| Formula | Space group | System | Method | Remark | Result |
|---|---|---|---|---|---|
| Zr2PdS4 | I4_1/amd, tetragonal | neutral S_{i} defect, 28-atom supercell | rVV10 | - | calculated gap between the highest occupied and lowest unoccupied levels 0.000 eV |
| CaVO3 | R-3c | (10-11) surface, ending in half a plane of CaO over O | r2SCAN | - | E_vac − EF 3.6 eV |
| Ca4P6N12S | I-43m, cubic | 300 K | r2SCAN | - | force from third-order IFCs as % of that from second-order IFCs at classical thermal displacements 12; percentage contribution of four-phonon processes to the scattering of heat-carrying phonons 15; percent of lattice heat conduction due to interband phonon tunneling 13 |
| orthorhombic Zr3AlN(001)/rhombohedral RbLuO2(0001) interface | - | - | r2SCAN+rVV10 | this method failed a lab check: work of separation | ideal work of separation 0.36 J/m² |
| Se2F | P1, triclinic | 300 K | r2SCAN+rVV10 | - | median mean free path of heat carriers 4.7 nm; median group velocity of heat-carrying phonons 1.7 km/s; median relaxation time of heat-carrying phonons 2.7 ps |
| Tl(0001) on a rutile-type TiO2(110) substrate | - | - | r2SCAN+rVV10 | - | interfacial distance 2.19 angstrom |
| Ni2IrPd | P4/mmm, tetragonal | - | r2SCAN | - | average Bader volume of Ni 10.1 Å³; average Bader volume of Ir 15.5 Å³; average Bader volume of Pd 15.0 Å³ |
| Cs3K2NaI6 | C2/m, monoclinic | - | r2SCAN+rVV10 | - | average Bader volume of Cs 41.5 Å³; average Bader volume of K 23.1 Å³; average Bader volume of Na 11.3 Å³; average Bader volume of I 62.4 Å³ |